MgCd$_7$O$_8$ [Fm$\bar{3}$m] by r2SCAN with the gap of HSE06, with independent particles → maximum principal long-wavelength index of refraction 2.20, single-oscillator energy E$_0$ 6.1 eV